Calculated properties

According to r2SCAN+rVV10, amorphous Si38H29C21N12 at 2.510 g/cm³ (remark: a learned potential made the glass) has a vibrational entropy at 300 K of 1.073 k_B per atom and a zero-point energy of 141 meV atom⁻¹.
According to r2SCAN+rVV10, orthorhombic cesium copper sulfide (CsCuS4) (P2_12_12_1, No. 19) has a phonon entropy at 50 K of 34.2 J/(mol K), a phonon entropy at 100 K of 81.6 J/(mol K), a phonon entropy at 200 K of 155.4 J/(mol K), a phonon entropy at 298 K of 207.6 J/(mol K), a phonon entropy at 600 K of 306.6 J/(mol K) and a phonon entropy at 1000 K of 382.2 J/(mol K).
At the PBEsol+DMFT level, tetragonal Y3Fe2Hg intermetallic (P4/mmm, No. 123) (remark: not the ground state) shows an electronic specific heat coefficient C_el/T of 53.412 mJ/(mol K²).
According to PBEsol+DMFT, orthorhombic Ni3Au3Pd2 intermetallic (C222, No. 21) has an electronic specific heat coefficient C_el/T of 117.60 mJ/(mol K²).